PBEsol gives substitutional Ag on the Pt site in Mo₆IrPt in Pm3̄ (1 in 4) a length of lattice vector a of 4.955 angstrom, an average of the 12 shortest interatomic distances from the doping site of 2.780 angstrom and an atomic volume change ΔΩ/Ω0 of 0.199 %.